{"compound": "Sc2Co2Sn", "space_group": "P4/mbm", "system": "without spin polarization", "method": "r2SCAN", "E [GPa]": 115}